Simulation summary

Crystal  Symmetry  Functional  Result
TlPaNpO6  Imma  DFT (r2SCAN)  conduction-band density-of-states effective mass 11 mₑ; 300 K effective density of conduction-band states NC 9.2e+20 per cm³; E(next same-spin CB) − E(lowest CB) 0.00 eV; hole density-of-states effective mass 32 mₑ; NV (300 K) 4.6e+21 per cm³; splitting between the top valence band and the next same-spin band 0.00 eV
SnKP  R3m  r²SCAN+rVV10  conduction-band density-of-states effective mass 1.3 mₑ; 300 K effective density of conduction-band states NC 3.6e+19 per cm³; energy separation to the next conduction band 1.35 eV; valence-band hole effective mass 0.51 mₑ; hole density-of-states effective mass 1.9 mₑ; NV (300 K) 6.7e+19 per cm³
C₉H₈Cl₃NO₂  P1̄  r²SCAN+rVV10  conduction-band density-of-states effective mass 6.2 mₑ; 300 K effective density of conduction-band states NC 3.9e+20 per cm³; energy separation to the next conduction band 0.01 eV; valence-band hole effective mass 10 mₑ; hole density-of-states effective mass 9.3 mₑ; NV (300 K) 7.1e+20 per cm³
Ag₃As₁₁  Cm  r²SCAN+rVV10  conduction-band density-of-states effective mass 0.23 mₑ; 300 K effective density of conduction-band states NC 2.7e+18 per cm³; energy separation to the next conduction band 0.65 eV; valence-band hole effective mass 0.45 mₑ; hole density-of-states effective mass 0.56 mₑ; NV (300 K) 1e+19 per cm³
Gd₂O₂Te  I4/mmm  DFT (r2SCAN)  conduction-band density-of-states effective mass 4.8 mₑ; 300 K effective density of conduction-band states NC 2.6e+20 per cm³; E(next same-spin CB) − E(lowest CB) 0.37 eV; valence-band hole effective mass 0.50 mₑ; hole density-of-states effective mass 3.0 mₑ; NV (300 K) 1.3e+20 per cm³
CuAg₃S₂  I4₁/a  DFT (r2SCAN)  conduction-band density-of-states effective mass 0.54 mₑ; 300 K effective density of conduction-band states NC 9.9e+18 per cm³; energy separation to the next conduction band 0.00 eV; valence-band hole effective mass 1.3 mₑ; hole density-of-states effective mass 6.3 mₑ; NV (300 K) 4e+20 per cm³
C₁₂H₈Cl₂FeN₄  P2₁/c  r²SCAN+rVV10  conduction-band density-of-states effective mass 4.6 mₑ; 300 K effective density of conduction-band states NC 2.5e+20 per cm³; E(next same-spin CB) − E(lowest CB) 0.00 eV; hole density-of-states effective mass 21 mₑ; NV (300 K) 2.4e+21 per cm³; splitting between the top valence band and the next same-spin band 0.00 eV
PuTlLi₂O₆  R3  DFT (r2SCAN)  conduction-band density-of-states effective mass 1.2 mₑ; 300 K effective density of conduction-band states NC 3.1e+19 per cm³; E(next same-spin CB) − E(lowest CB) 0.53 eV; valence-band hole effective mass 2.3 mₑ; hole density-of-states effective mass 6.2 mₑ; NV (300 K) 3.9e+20 per cm³
HfY₂CaO₆  R3  DFT (r2SCAN)  conduction-band density-of-states effective mass 0.59 mₑ; 300 K effective density of conduction-band states NC 1.1e+19 per cm³; energy separation to the next conduction band 0.93 eV; valence-band hole effective mass 6.5 mₑ; hole density-of-states effective mass 14 mₑ; NV (300 K) 1.3e+21 per cm³
RbLi2Be2H7  Pnma  DFT (r2SCAN)  conduction-band density-of-states effective mass 1.1 mₑ; 300 K effective density of conduction-band states NC 3e+19 per cm³; energy separation to the next conduction band 0.00 eV; valence-band hole effective mass 2.1 mₑ; hole density-of-states effective mass 2.1 mₑ; NV (300 K) 7.8e+19 per cm³
CrCaRbCl₆  P3̄1c  r²SCAN+U+rVV10  conduction-band density-of-states effective mass 16 mₑ; 300 K effective density of conduction-band states NC 1.6e+21 per cm³; E(next same-spin CB) − E(lowest CB) 0.00 eV; energy distance to the bottom of the conduction band of opposite spin 1.32 eV; valence-band hole effective mass 14 mₑ; hole density-of-states effective mass 10 mₑ
ScMnBa₂S₅  Cmc2₁  r²SCAN+rVV10  conduction-band density-of-states effective mass 3.9 mₑ; 300 K effective density of conduction-band states NC 2e+20 per cm³; E(next same-spin CB) − E(lowest CB) 0.05 eV; valence-band hole effective mass 4.7 mₑ; hole density-of-states effective mass 5.4 mₑ; NV (300 K) 3.1e+20 per cm³
C₁₄H₁₀Cu₂N₆O  Pc  r²SCAN+rVV10  conduction-band density-of-states effective mass 9.4 mₑ; 300 K effective density of conduction-band states NC 7.3e+20 per cm³; energy separation to the next conduction band 0.00 eV; valence-band hole effective mass 14 mₑ; hole density-of-states effective mass 14 mₑ; NV (300 K) 1.3e+21 per cm³
TlFrS  Pnma  r²SCAN+rVV10  conduction-band density-of-states effective mass 0.75 mₑ; 300 K effective density of conduction-band states NC 1.6e+19 per cm³; energy separation to the next conduction band 0.00 eV; valence-band hole effective mass 3.0 mₑ; hole density-of-states effective mass 4.8 mₑ; NV (300 K) 2.6e+20 per cm³
Co₂Ca₃Te₂O₁₂  P1  r²SCAN+U  conduction-band density-of-states effective mass 13 mₑ; 300 K effective density of conduction-band states NC 1.1e+21 per cm³; E(next same-spin CB) − E(lowest CB) 0.02 eV; valence-band hole effective mass 4.9 mₑ; hole density-of-states effective mass 4.0 mₑ; NV (300 K) 2e+20 per cm³
Sr4As2O  P21/m  r²SCAN+rVV10  conduction-band density-of-states effective mass 0.21 mₑ; 300 K effective density of conduction-band states NC 2.4e+18 per cm³; energy separation to the next conduction band 0.43 eV; valence-band hole effective mass 0.56 mₑ; hole density-of-states effective mass 1.5 mₑ; NV (300 K) 4.7e+19 per cm³
Ta₂CaO₆  P4₂/mnm  DFT (r2SCAN)  conduction-band density-of-states effective mass 3.0 mₑ; 300 K effective density of conduction-band states NC 1.3e+20 per cm³; energy separation to the next conduction band 0.43 eV; valence-band hole effective mass 2.4 mₑ; hole density-of-states effective mass 2.5 mₑ; NV (300 K) 9.7e+19 per cm³
bixbyite-type Pr₂O₃  -  DFT (r2SCAN)  conduction-band density-of-states effective mass 0.56 mₑ; 300 K effective density of conduction-band states NC 1e+19 per cm³; energy separation to the next conduction band 0.42 eV; valence-band hole effective mass 7.3 mₑ; hole density-of-states effective mass 16 mₑ; NV (300 K) 1.6e+21 per cm³
Zn2InVO6  C2/c  DFT (r2SCAN)  conduction-band density-of-states effective mass 2.2 mₑ; 300 K effective density of conduction-band states NC 8.3e+19 per cm³; energy separation to the next conduction band 0.01 eV; valence-band hole effective mass 3.8 mₑ; hole density-of-states effective mass 6.6 mₑ; NV (300 K) 4.3e+20 per cm³
Bi₄Mg₂ThBa₂  C2/m  r²SCAN+rVV10  conduction-band density-of-states effective mass 0.38 mₑ; 300 K effective density of conduction-band states NC 6e+18 per cm³; energy separation to the next conduction band 0.74 eV; valence-band hole effective mass 0.33 mₑ; hole density-of-states effective mass 0.92 mₑ; NV (300 K) 2.2e+19 per cm³
V₂RuTlO₈  C2/m  DFT (r2SCAN)  conduction-band density-of-states effective mass 3.9 mₑ; 300 K effective density of conduction-band states NC 2e+20 per cm³; E(next same-spin CB) − E(lowest CB) 0.21 eV; valence-band hole effective mass 3.4 mₑ; hole density-of-states effective mass 5.8 mₑ; NV (300 K) 3.5e+20 per cm³
GaNi₂SeS₂  P1  DFT (r2SCAN)  conduction-band density-of-states effective mass 4.6 mₑ; 300 K effective density of conduction-band states NC 2.5e+20 per cm³; E(next same-spin CB) − E(lowest CB) 0.01 eV; valence-band hole effective mass 1.9 mₑ; hole density-of-states effective mass 3.1 mₑ; NV (300 K) 1.4e+20 per cm³
suredaite (SnPbS₃)  -  r²SCAN+rVV10  conduction-band density-of-states effective mass 1.6 mₑ; 300 K effective density of conduction-band states NC 5.1e+19 per cm³; energy separation to the next conduction band 0.00 eV; valence-band hole effective mass 0.69 mₑ; hole density-of-states effective mass 1.4 mₑ; NV (300 K) 4.1e+19 per cm³
DyNaFr₂I₆  Fm3̄m  r²SCAN+rVV10  conduction-band density-of-states effective mass 4.3 mₑ; 300 K effective density of conduction-band states NC 2.2e+20 per cm³; energy separation to the next conduction band 0.00 eV; valence-band hole effective mass 1.3 mₑ; hole density-of-states effective mass 5.4 mₑ; NV (300 K) 3.1e+20 per cm³